Formula & Space group & System & Functional & Result \\
\hline
Ca4CdO5 & R-3m & Na on Ca's site & the study of a defect (r²SCAN, against HSE06's band edges, with one trapped carrier's self-interaction removed) & defect formation energy at mid-gap under the most favorable growth conditions -0.45 eV \\
O9 Sr3 W2 & C2/c, monoclinic & nickel interstitial defect (Ni(i)) & the study of a defect (r²SCAN, against HSE06's band edges) & defect formation energy at mid-gap under the most favorable growth conditions 0.28 eV; interstitial E_f at EF = Eg/2 (elemental chemical potential) 0.28 eV \\
scandium disilicate & P41212, tetragonal & fluorine incorporated on the oxygen sublattice (F(O)) & the study of a defect (r²SCAN, against HSE06's band edges, with one trapped carrier's self-interaction removed) & defect formation energy at mid-gap under the most favorable growth conditions -0.19 eV \\
β-lead(II) oxide & Pbcm, orthorhombic & copper incorporated on the lead sublattice (Cu(Pb)) & the study of a defect (r²SCAN+rVV10, against HSE06's band edges) & defect formation energy at mid-gap under the most favorable growth conditions 0.99 eV \\